r²SCAN predicts that In2IrO6 (P42/mnm) has an isochoric heat capacity (50 K) of 28.8 J/(mol K), an isochoric heat capacity (100 K) of 72.9 J/(mol K), an isochoric heat capacity (200 K) of 135.9 J/(mol K), an isochoric heat capacity (298 K) of 171.0 J/(mol K), an isochoric heat capacity (600 K) of 207.9 J/(mol K) and an isochoric heat capacity (1000 K) of 217.8 J/(mol K).